According to r2SCAN+D3(BJ), PNO2F6 (space group C2/m) (remark: doubtful) has a unit cell volume of 226.8 Å³, a number of atoms in the cell of 20 and a volume per atom of 11.34 Å³.
According to r2SCAN+rVV10, Pb2SnF6 (space group Aem2) has a cell volume V of 591.8 Å³ and a number of formula units Z of 4.
At the r²SCAN level, cubic EuTiO3 shows a cell volume of 59.65 Å³ and a number of formula units Z of 1.
At the r2SCAN+rVV10 level, CsHf12Sb4Te4 (space group Cmmm) shows a cell volume (Z = 2) of 1099 Å³.
According to GGA-PBEsol, intermetallic Mn3Co3Ni4 (space group P3m1) has a volume of the unit cell of 103.1 Å³ and a number of atoms in the cell of 10.
At the r2SCAN+SOC level, YRh2GeAs (space group I4mm) shows a cell volume V (10 atoms) of 173.5 Å³ and a volume per atom of 17.35 Å³.
At the MS-PBEl level, YB (space group P21/m) shows a cell volume of 74.13 Å³ and a number of formula units Z of 2.
According to r²SCAN, BaSr3Sn4O12 (space group Pm) has a unit cell volume of 269.8 Å³, a number of atoms in the cell of 20 and a volume per atom of 13.49 Å³.